At the a learned potential, quasi-harmonic to first order, at constant pressure, without any electrons' part, on a structure that the potential relaxed and DFT didn't level, TaNbOs8 (C2) shows a MLIP-predicted specific heat at constant pressure at room temperature of 239 J/(mol K).
At the DFT (r2SCAN) level, LaAuSn (P63mc) shows a constant-volume heat capacity at 50 K of 42.3 J/(mol K), a constant-volume heat capacity at 100 K of 63.0 J/(mol K), a constant-volume heat capacity at 200 K of 71.4 J/(mol K), a constant-volume heat capacity at 298 K of 73.2 J/(mol K), a constant-volume heat capacity at 600 K of 74.4 J/(mol K) and a constant-volume heat capacity at 1000 K of 74.7 J/(mol K).
According to r²SCAN+U, tetragonal Cr2AsO6 (P42/mnm, #136) has an energy above the convex hull of 8 meV per atom, an electronic density of states at the Fermi level N(EF) of 0.22 per eV per atom, a bare electronic specific heat coefficient γ of 4.68 mJ/(mol K²) and a D_calc of 5.36 g cm⁻³.
At the r²SCAN, harmonic level, tetragonal Cd4Au4K5 (I4/m, #87) shows a harmonic vibrational entropy at 298 K from r2SCAN of 685 J/(mol K), a highest optical phonon frequency at the Gamma point calculated with r2SCAN without LO/TO splitting of 129 cm⁻¹, a r2SCAN imaginary soft-mode frequency (most negative value, 0 if none) of 0 cm⁻¹, a lowest Γ-point optical phonon frequency (r2SCAN, negative if imaginary) of 23 cm⁻¹, an avg. phonon freq. (DFT, r2SCAN) of 78 cm⁻¹ and a zero-point energy EZP from r2SCAN phonons of 14.5 meV per atom.
According to DFT (r2SCAN), tetragonal Zn2Ag2Sr (P4/nmm, #129) has an energy above the convex hull of 41 meV per atom, a cohesion energy of 2.30 eV atom⁻¹, an electronic density of states at the Fermi level N(EF) of 0.47 per eV per atom, a bare electronic specific heat coefficient γ of 5.50 mJ/(mol K²) and a D_calc of 6.64 g cm⁻³.
At the DFT (r2SCAN) level, tetragonal ZnCoHf2 (P4/mmm, #123) shows an energy above the convex hull of 56 meV per atom, a cohesion energy of 5.00 eV atom⁻¹, an electronic density of states at the Fermi level N(EF) of 0.76 per eV per atom, a bare electronic specific heat coefficient γ of 7.16 mJ/(mol K²), a D_calc of 11.86 g cm⁻³ and an E_form (SOC) of -0.277 eV atom⁻¹.
According to PBEsol+DMFT, monoclinic InFeY (C2/m, #12) (at 8 GPa) has a Sommerfeld coefficient γ of 13.608 mJ/(mol K²).
At the DFT (r2SCAN) level, tetragonal Pt2HfY2 (P4/mbm, #127) shows an energy above the convex hull of 97 meV per atom, a cohesion energy of 6.22 eV atom⁻¹, an electronic density of states at the Fermi level N(EF) of 0.80 per eV per atom, a bare electronic specific heat coefficient γ of 9.40 mJ/(mol K²), a D_calc of 11.03 g cm⁻³ and an E_form (SOC) of -1.018 eV atom⁻¹.
At the DFT (r2SCAN) level, tetragonal Pt5HfSb (P4/mmm, #123) shows an energy above the convex hull of 11 meV per atom, a cohesion energy of 6.12 eV atom⁻¹, an electronic density of states at the Fermi level N(EF) of 0.43 per eV per atom, a bare electronic specific heat coefficient γ of 7.07 mJ/(mol K²), a D_calc of 17.19 g cm⁻³ and an E_form (SOC) of -0.748 eV atom⁻¹.
According to PBEsol+DMFT, orthorhombic Sn2Rh3CoSc2 (Fmmm, #69) has a Sommerfeld coefficient γ of 13.432 mJ/(mol K²).
According to DFT (r2SCAN), hexagonal CaB3F12 (P63/m, #176) has an energy above the convex hull of 59 meV per atom, a cohesion energy of 5.02 eV atom⁻¹, an electronic density of states at the Fermi level N(EF) of 0.70 per eV per atom, a bare electronic specific heat coefficient γ of 26.4 mJ/(mol K²) and a D_calc of 2.49 g cm⁻³.
At the DFT (r2SCAN) level, cubic Pd3LaSe4 (Pm-3n, #223) shows an energy above the convex hull of 0.0 meV per atom, a cohesion energy of 4.29 eV atom⁻¹, an electronic density of states at the Fermi level N(EF) of 0.41 per eV per atom, a bare electronic specific heat coefficient γ of 7.76 mJ/(mol K²) and a D_calc of 7.25 g cm⁻³.
At the r²SCAN+rVV10 level, In0.49Ga0.19Sn0.18Zn0.14Ox glass (remark: a learned potential made the glass) shows a phonon entropy Sph (T = 300 K) of 2.60 k_B per atom and a zero-point vibrational energy of 63.3 meV per atom.
At the PBEsol+DMFT level, monoclinic Pd3NiY4As4 (Pm, #6) shows a Sommerfeld coefficient γ of 1.31 mJ/(mol K²).
At the DFT (r2SCAN) level, cubic Zn3Fe (Pm-3m, #221) shows an energy above the convex hull of 2 meV per atom, a cohesion energy of 2.29 eV atom⁻¹, an electronic density of states at the Fermi level N(EF) of 0.35 per eV per atom, a bare electronic specific heat coefficient γ of 3.28 mJ/(mol K²) and a D_calc of 8.04 g cm⁻³.
At the DFT (r2SCAN) level, C15b Be5Au shows an energy above the convex hull of 0.0 meV per atom, a cohesion energy of 3.83 eV atom⁻¹, an electronic density of states at the Fermi level N(EF) of 0.15 per eV per atom, a bare electronic specific heat coefficient γ of 2.10 mJ/(mol K²), a D_calc of 7.09 g cm⁻³ and an E_form (SOC) of -0.107 eV atom⁻¹.
According to r²SCAN+rVV10, Ti0.51Al0.31Nb0.18Ox glass (remark: a learned potential made the glass) has a phonon entropy Sph (T = 300 K) of 1.94 k_B per atom and a zero-point vibrational energy of 79.1 meV per atom.
According to DFT (r2SCAN), Hf2Pd3Cu (P4mm) has an energy above the convex hull of 0.0 meV per atom, a cohesion energy of 5.52 eV atom⁻¹, an electronic density of states at the Fermi level N(EF) of 0.30 per eV per atom, a bare electronic specific heat coefficient γ of 4.26 mJ/(mol K²), a D_calc of 12.5 g cm⁻³ and an E_form (SOC) of -0.702 eV atom⁻¹.
According to PBEsol+DMFT, orthorhombic WRuO5 (Amm2, #38) has a Sommerfeld coefficient γ of 5.712 mJ/(mol K²).
According to DFT (r2SCAN), La3ZnIn3 (C2/m) has an energy above the convex hull of 31 meV per atom, a cohesion energy of 3.53 eV atom⁻¹, an electronic density of states at the Fermi level N(EF) of 0.56 per eV per atom, a bare electronic specific heat coefficient γ of 9.31 mJ/(mol K²) and a D_calc of 6.59 g cm⁻³.
At the PET-OMAD-S (machine-learned potential) level, Y2ZrAs3 (I4/mmm) shows a min. optical phonon freq. at Γ (imag. as negative) of 79.52 cm⁻¹, an average linear CTE at room temperature of 14.19 ppm/K, a mode-averaged Grüneisen parameter at room temperature of 2.235, a Cp at room temperature of 145.92 J/(mol K) and an entropy (298.15 K) of 204.66 J/(mol K).
At the PET-OMAD-S (machine-learned potential) level, orthorhombic AlBNP (Pmc21, #26) shows a min. optical phonon freq. at Γ (imag. as negative) of 164.6 cm⁻¹, an average linear CTE at room temperature of 4.245 ppm/K, a mode-averaged Grüneisen parameter at room temperature of 0.864, a Cp at room temperature of 65.56 J/(mol K) and an entropy (298.15 K) of 50.24 J/(mol K).
At the PBEsol+DMFT level, Ni4MgSb (C2/m) (on the lattice of Ni4ZnSb) shows a Sommerfeld coefficient γ of 12.114 mJ/(mol K²).
At the DFT (r2SCAN) level, monoclinic RhLa2CaO6 (P21/c, #14) shows a constant-volume heat capacity at 50 K of 37 J/(mol K), a constant-volume heat capacity at 100 K of 92 J/(mol K), a constant-volume heat capacity at 200 K of 168 J/(mol K), a constant-volume heat capacity at 298 K of 204 J/(mol K), a constant-volume heat capacity at 600 K of 236 J/(mol K) and a constant-volume heat capacity at 1000 K of 244 J/(mol K).